- PdAu14Sb (Amm2): r²SCAN plasma frequency 5.16 eV, rms Fermi velocity ⟨v_F²⟩^(1/2) 7.47 ×10⁵ m/s, electrical resistivity times electron MFP 14.8 ×10⁻¹⁶ Ω m², ω_p,min 4.92 eV, maximum plasma frequency 5.37 eV, figure of merit ρλ along the optimal transport axis 14.0 ×10⁻¹⁶ Ω m²
- TaNb6 (I4/mmm): r²SCAN plasma frequency 8.24 eV, rms Fermi velocity ⟨v_F²⟩^(1/2) 5.83 ×10⁵ m/s, electrical resistivity times electron MFP 4.50 ×10⁻¹⁶ Ω m², ω_p,min 7.84 eV, maximum plasma frequency 8.43 eV, figure of merit ρλ along the optimal transport axis 4.24 ×10⁻¹⁶ Ω m²
- KUS2 (R-3m): r2SCAN+rVV10 plasma frequency 0.99 eV, rms Fermi velocity ⟨v_F²⟩^(1/2) 3.21 ×10⁵ m/s, electrical resistivity times electron MFP 182 ×10⁻¹⁶ Ω m², ω_p,min 0.37 eV, maximum plasma frequency 1.18 eV, figure of merit ρλ along the optimal transport axis 128 ×10⁻¹⁶ Ω m²
- Sc2Ti2GeSi (P4mm): r²SCAN plasma frequency 2.24 eV, rms Fermi velocity ⟨v_F²⟩^(1/2) 2.93 ×10⁵ m/s, electrical resistivity times electron MFP 30.8 ×10⁻¹⁶ Ω m², ω_p,min 0.42 eV, maximum plasma frequency 2.73 eV, figure of merit ρλ along the optimal transport axis 20.9 ×10⁻¹⁶ Ω m²